AFQMC on cohesion (with the RPA's size correction) run on Sr3CaS4 (Cmmm, #65) finished: AFQMC atomization energy per atom = 4.83 eV atom⁻¹, proportion of the cohesion energy arising from correlation effects = 27 %
AFQMC on cohesion (with the RPA's size correction) run on CuPt-ordered InGaP2 finished: AFQMC atomization energy per atom = 3.544 eV atom⁻¹, proportion of the cohesion energy arising from correlation effects = 48 %